Calculated properties

monoclinic tetraboron carbide (space group Cm, no. 8), sulfur-for-carbon substitution, Wyck. 2a, frac. coords. 0.2 0 0.99 by r2SCAN with HSE06 band edges -> emission FWHM at 300 K for hole capture in charge state +1 0.42 eV
devitrite (Na$_2$Ca$_3$Si$_6$O$_{16}$), calcium monovacancy, crystallographic site 2i, (x, y, z) = (0.47, 0.62, 0.62) by r2SCAN with HSE06 band edges -> photoluminescence linewidth at 300 K for recombination of a conduction-band electron with the defect in charge state -1 0.85 eV
orthorhombic Hf$_2$N$_2$S (space group Immm, no. 71), silicon-for-nitrogen substitution by r2SCAN with HSE06 band edges (remark: further charges may be stable) -> photoluminescence linewidth at 300 K for recombination of a conduction-band electron with the defect in charge state 0 0.42 eV
tetragonal Sr$_2$RhTaO$_6$ (space group I4/m, no. 87), fluorine-for-oxygen substitution, Wyck. 8h, x/a = 0.22, y/b = 0.29, z/c = 0 by r2SCAN with HSE06 band edges (remark: further charges may be stable) -> emission FWHM at 300 K for hole capture in charge state 0 0.59 eV
thortveitite-type lutetium disilicate, zirconium-for-lutetium substitution by hybrid DFT (HSE06) -> emission FWHM at 300 K for hole capture in charge state 0 0.73 eV
monoclinic MgTi$_2$O$_2$(PO$_4$)$_2$ (space group P2$_1$/c, no. 14), antisite titanium on the magnesium sublattice by r2SCAN with HSE06 band edges (remark: further charges may be stable) -> emission FWHM at 300 K for hole capture in charge state +1 0.70 eV
triclinic SrSc$_2$(SeO$_3$)$_4$ (space group P$\bar{1}$, no. 2), manganese-for-scandium substitution, Wyckoff position 1e at (0.5, 0.5, 0) by r2SCAN with HSE06 band edges (remark: further charges may be stable) -> emission FWHM at 300 K for hole capture in charge state -1 0.75 eV
Mg2(SeO3)F2 (space group Pnma), Ho on Mg's site by r2SCAN with HSE06 band edges -> emission FWHM at 300 K for hole capture in charge state -1 0.72 eV